MACE-MPA-0 (machine-learned potential) run on CdSnPAs (R3m) (remark: without LO-TO splitting) finished: highest zone-center phonon = 307 cm⁻¹
r2SCAN run on Ga2AlP2N (Cm) (remark: without LO-TO splitting) finished: highest zone-center phonon = 677 cm⁻¹
r2SCAN run on CaHfS3 (calcium hafnium sulfide) (Pnma) (remark: without LO-TO splitting) finished: highest zone-center phonon = 416 cm⁻¹
r2SCAN+U run on Mn3Cr2Si3O12 garnet (remark: without LO-TO splitting) finished: highest zone-center phonon = 1013 cm⁻¹
r2SCAN run on HgZn4Te4S (I-4) (remark: without LO-TO splitting) finished: highest zone-center phonon = 277 cm⁻¹
r2SCAN+rVV10 run on W3MoSe8 (P-6m2), +2.4% biaxial strain in the (0001) plane (remark: without LO-TO splitting) finished: highest zone-center phonon = 347 cm⁻¹
PET-OMat-S (machine-learned potential) run on SrMgRh2Ge2 (P-3m1) (remark: without LO-TO splitting) finished: highest zone-center phonon = 311 cm⁻¹
r2SCAN run on Mn2CoZn (P4mm), (100) biaxial strain, ε = +0.75% (remark: without LO-TO splitting) finished: highest zone-center phonon = 254 cm⁻¹